La4GaTe3 (space group Pm-3m), (100) surface | r2SCAN (remark: on the La2GaTe side of (100), next to Ga and La) | barrier to splitting gaseous N2 in r2SCAN: 0.15 eV | energy of N2's fragments side by side in r2SCAN: -1.66 eV